Crystal & Symmetry & Method & Unit-cell volume [Å³] & Number of atoms in the cell \\
\hline
In3NAsSb & P3m1, #156 & r²SCAN & 309.4 & 12 \\